Computed values

Within r2SCAN+U, RaLa2Mn2O7 (space group I4/mmm) is found to have a Vzz(Ra) of 19.8 ×10²¹ V/m², an electric field gradient asymmetry η at the radium nucleus of 0.00, a Vzz(La) of -15.5 ×10²¹ V/m², an electric field gradient asymmetry η at the lanthanum nucleus of 0.00, an abs(CQ) for La of 77.4 MHz and a max. NQR freq. (La) of 16.6 MHz.
MnTlRbCl₄ (space group P2₁/m, No. 11) was studied in r2SCAN+U+rVV10, where its energy above the ground-state hull equals 59 meV per atom, its ρ equals 3.90 g/cm3 and its heat of formation with spin-orbit effects included equals -1.626 eV/atom.